Computed values

formula	space group	method	result
Mn<sub>2</sub>GaV<sub>2</sub>Se<sub>8</sub>	Imm2	r2SCAN meta-GGA	energy above hull (E<sub>hull</sub>) 6 meV per atom; atomisation energy per atom 3.82 eV per atom; total DOS at the Fermi energy 0.24 per eV per atom; γ<sub>bare</sub> 7.3 mJ/(mol K²); mass density 5.30 g/cm^3
V<sub>12</sub>MoSn<sub>3</sub>	Pmmm	r2SCAN meta-GGA	energy above hull (E<sub>hull</sub>) 44 meV per atom; atomisation energy per atom 4.55 eV per atom; total DOS at the Fermi energy 1.04 per eV per atom; γ<sub>bare</sub> 39.0 mJ/(mol K²); mass density 7.44 g/cm^3; E<sub>form</sub> (SOC) -0.088 eV per atom
FeIrB	Fdd2	r2SCAN meta-GGA	energy above hull (E<sub>hull</sub>) 51 meV per atom; atomisation energy per atom 6.19 eV per atom; total DOS at the Fermi energy 0.42 per eV per atom; γ<sub>bare</sub> 3.00 mJ/(mol K²); mass density 12.28 g/cm^3; E<sub>form</sub> (SOC) -0.185 eV per atom
MgRu<sub>2</sub>Si<sub>2</sub>	I4/mmm	r2SCAN meta-GGA	energy above hull (E<sub>hull</sub>) 33 meV per atom; atomisation energy per atom 5.27 eV per atom; total DOS at the Fermi energy 0.19 per eV per atom; γ<sub>bare</sub> 2.30 mJ/(mol K²); mass density 5.99 g/cm^3
FrCoAmSe3	Cmcm	r2SCAN+rVV10	energy above hull (E<sub>hull</sub>) 0.0 meV per atom; total DOS at the Fermi energy 0.42 per eV per atom; γ<sub>bare</sub> 5.94 mJ/(mol K²); mass density 6.89 g/cm^3; E<sub>form</sub> (SOC) -1.294 eV per atom
scandium gold nitride (Sc3AuN)	C2/c	r2SCAN meta-GGA	energy above hull (E<sub>hull</sub>) 0.0 meV per atom; atomisation energy per atom 5.39 eV per atom; total DOS at the Fermi energy 0.73 per eV per atom; γ<sub>bare</sub> 8.60 mJ/(mol K²); mass density 6.82 g/cm^3; E<sub>form</sub> (SOC) -1.356 eV per atom
LaPdAgGe<sub>2</sub>	I-4m2	r2SCAN meta-GGA	energy above hull (E<sub>hull</sub>) 19 meV per atom; atomisation energy per atom 4.42 eV per atom; total DOS at the Fermi energy 0.36 per eV per atom; γ<sub>bare</sub> 4.30 mJ/(mol K²); mass density 8.23 g/cm^3
YCr4Al8	I4/mmm	r2SCAN meta-GGA	energy above hull (E<sub>hull</sub>) 0.0 meV per atom; atomisation energy per atom 3.91 eV per atom; total DOS at the Fermi energy 0.28 per eV per atom; γ<sub>bare</sub> 8.5 mJ/(mol K²); mass density 4.04 g/cm^3
Sr2NiCu3As4	P-4m2	r2SCAN meta-GGA	energy above hull (E<sub>hull</sub>) 50 meV per atom; atomisation energy per atom 3.74 eV per atom; total DOS at the Fermi energy 0.47 per eV per atom; γ<sub>bare</sub> 11.0 mJ/(mol K²); mass density 6.58 g/cm^3
ScZrCd<sub>6</sub>	P-6m2	r2SCAN meta-GGA	energy above hull (E<sub>hull</sub>) 3 meV per atom; atomisation energy per atom 2.20 eV per atom; total DOS at the Fermi energy 0.40 per eV per atom; γ<sub>bare</sub> 7.60 mJ/(mol K²); mass density 8.03 g/cm^3
CrPd<sub>6</sub>Sb	P4/mmm	r2SCAN meta-GGA	energy above hull (E<sub>hull</sub>) 27 meV per atom; atomisation energy per atom 4.10 eV per atom; total DOS at the Fermi energy 0.68 per eV per atom; γ<sub>bare</sub> 12.88 mJ/(mol K²); mass density 10.89 g/cm^3; E<sub>form</sub> (SOC) -0.262 eV per atom
Fe<sub>4</sub>CoNi<sub>7</sub>	P-1	r2SCAN meta-GGA	energy above hull (E<sub>hull</sub>) 82 meV per atom; atomisation energy per atom 4.72 eV per atom; total DOS at the Fermi energy 0.61 per eV per atom; γ<sub>bare</sub> 17.2 mJ/(mol K²); mass density 8.71 g/cm^3
LaPd<sub>4</sub>Sb	Cmmm	r2SCAN meta-GGA	energy above hull (E<sub>hull</sub>) 0.0 meV per atom; atomisation energy per atom 4.60 eV per atom; total DOS at the Fermi energy 0.45 per eV per atom; γ<sub>bare</sub> 6.30 mJ/(mol K²); mass density 9.75 g/cm^3; E<sub>form</sub> (SOC) -0.783 eV per atom
VMo<sub>5</sub>Rh<sub>6</sub>	Immm	r2SCAN meta-GGA	energy above hull (E<sub>hull</sub>) 20 meV per atom; atomisation energy per atom 5.67 eV per atom; total DOS at the Fermi energy 0.60 per eV per atom; γ<sub>bare</sub> 16.8 mJ/(mol K²); mass density 11.1 g/cm^3
Mg<sub>12</sub>RuIn<sub>6</sub>	R-3	r2SCAN meta-GGA	energy above hull (E<sub>hull</sub>) 47 meV per atom; atomisation energy per atom 2.26 eV per atom; total DOS at the Fermi energy 0.38 per eV per atom; γ<sub>bare</sub> 16.9 mJ/(mol K²); mass density 4.34 g/cm^3
GeIrS4	C2/m	r2SCAN+rVV10	energy above hull (E<sub>hull</sub>) 90 meV per atom; atomisation energy per atom 4.37 eV per atom; total DOS at the Fermi energy 0.79 per eV per atom; γ<sub>bare</sub> 11.22 mJ/(mol K²); mass density 5.75 g/cm^3; E<sub>form</sub> (SOC) -0.379 eV per atom
La18Co28In3	I4/mmm	r2SCAN meta-GGA	energy above hull (E<sub>hull</sub>) 33 meV per atom; atomisation energy per atom 4.39 eV per atom; total DOS at the Fermi energy 0.61 per eV per atom; γ<sub>bare</sub> 70.1 mJ/(mol K²); mass density 7.42 g/cm^3
Ti<sub>3</sub>Ni<sub>4</sub>Si<sub>4</sub>	Immm	r2SCAN meta-GGA	energy above hull (E<sub>hull</sub>) 3 meV per atom; atomisation energy per atom 5.46 eV per atom; total DOS at the Fermi energy 0.17 per eV per atom; γ<sub>bare</sub> 4.3 mJ/(mol K²); mass density 5.79 g/cm^3
La<sub>2</sub>GaBi	Cmcm	r2SCAN+rVV10	energy above hull (E<sub>hull</sub>) 70 meV per atom; atomisation energy per atom 4.44 eV per atom; total DOS at the Fermi energy 0.44 per eV per atom; γ<sub>bare</sub> 4.12 mJ/(mol K²); mass density 7.04 g/cm^3; E<sub>form</sub> (SOC) -0.923 eV per atom
Sr<sub>2</sub>Al<sub>2</sub>Br	R-3m	r2SCAN+rVV10	energy above hull (E<sub>hull</sub>) 0.0 meV per atom; atomisation energy per atom 3.52 eV per atom; total DOS at the Fermi energy 0.34 per eV per atom; γ<sub>bare</sub> 4.05 mJ/(mol K²); mass density 3.44 g/cm^3
Nb<sub>3</sub>Fe<sub>8</sub>Ga	R3m	r2SCAN meta-GGA	energy above hull (E<sub>hull</sub>) 62 meV per atom; atomisation energy per atom 5.00 eV per atom; total DOS at the Fermi energy 0.79 per eV per atom; γ<sub>bare</sub> 22.2 mJ/(mol K²); mass density 8.26 g/cm^3
Cr<sub>2</sub>Mn<sub>4</sub>Al<sub>3</sub>C<sub>3</sub>	C2/c	r2SCAN meta-GGA	energy above hull (E<sub>hull</sub>) 13 meV per atom; atomisation energy per atom 4.63 eV per atom; total DOS at the Fermi energy 0.36 per eV per atom; γ<sub>bare</sub> 10.1 mJ/(mol K²); mass density 5.19 g/cm^3
PtZn<sub>2</sub>In	P6<sub>3</sub>/mmc	r2SCAN meta-GGA	energy above hull (E<sub>hull</sub>) 127 meV per atom; atomisation energy per atom 3.09 eV per atom; total DOS at the Fermi energy 0.23 per eV per atom; γ<sub>bare</sub> 2.16 mJ/(mol K²); mass density 10.49 g/cm^3; E<sub>form</sub> (SOC) -0.319 eV per atom
La<sub>2</sub>YPt<sub>3</sub>Ge<sub>4</sub>	P-4m2	r2SCAN meta-GGA	energy above hull (E<sub>hull</sub>) 110 meV per atom; atomisation energy per atom 5.48 eV per atom; total DOS at the Fermi energy 0.36 per eV per atom; γ<sub>bare</sub> 8.4 mJ/(mol K²); mass density 9.75 g/cm^3; E<sub>form</sub> (SOC) -1.016 eV per atom